Computed values

Calculations on Ba1 O7 Te3 (No. 14) (300 K) with r2SCAN yield a κ_lat of 1.0 W/(m K), an isotopically pure κph of 1.0 W/(m K), a lattice thermal conductivity including grain-boundary scattering (100 nm grains) of 0.95 W/(m K), a thermal diffusivity α (lattice only) of 0.52 mm²/s, a volumetric specific heat at constant volume of 1.99 MJ/(m³ K) and a heat-capacity-weighted anharmonic phonon linewidth as a percentage of frequency of 3.9. Calculations on the (10-1) surface of Ba2VSe4 (P21/m) (slab: large) with the study of adsorption in HSE06+D4 (starting from r²SCAN+rVV10's structures) yield an energy of adsorption of hydrogen from D4-corrected HSE06 of 0.21 eV. With DD-r²SCANH with spin-orbit coupling, we obtain for Cd1 Rb2 Si1 Te4 (No. 5) a calculated band-gap energy of 2.7 eV. Calculations on Zr6SnN (R-3) with r2SCAN yield a formation enthalpy of -0.7 eV atom⁻¹. Calculations on ZnSnInOx glass (Zn:Sn:In = 70:18:12) with r²SCAN+rVV10 (remark: a learned potential made the glass; this method failed its lab check; its conductivities tend to be low) yield a κAF at 600 K of 0.896 W/(m K). With r2SCAN, we obtain for La13Gd3O24 (lanthanum gadolinium oxide) (No. 5) (remark: without LO-TO splitting) a highest optical phonon frequency at Γ of 529 1/cm. With r²SCAN+rVV10, we obtain for SnSe(010) [Cmcm]/orthorhombic Zn2SnO4(001) [spinel (100)] an ideal work of separation of 1.09 J/m², a minimum interfacial distance of 2.22 Å and an interface dipole (ID) of 0.197 eV. With r²SCAN+rVV10, we obtain for As1 Mg1 Sb1 Sr2 (No. 36) (remark: without LO-TO splitting) a highest optical phonon frequency at Γ of 261 1/cm. With PBEsol with spin–orbit coupling, we obtain for intermetallic La3NiPd2Sn3 (No. 189) a ρ(300 K) of 43 μΩ-cm. Calculations on CaCeV2O8 (calcium cerium vanadium oxide) (No. 119) with r²SCAN+rVV10 yield an atomic volume of 14 A^3/atom. With r2SCAN, we obtain for intermetallic Ca4Pd2Ag3 (No. 164) a DOS(EF) of 0.40 per eV per atom. Calculations on Ba2ZrS4 (I4/mmm) with revPBE yield a formation enthalpy of -1.9 eV atom⁻¹.